Computed values

CrRhSbO$_{6}$ (#102) / r2SCAN+U / formation energy from the elements -1.66 eV/atom
BaCN$_{2}$ (#166) / HSE06 / formation energy from the elements -0.83 eV/atom [observed: BaCN2 (phase not stated): formation enthalpy = -63.8 kcal/mol (298 K)]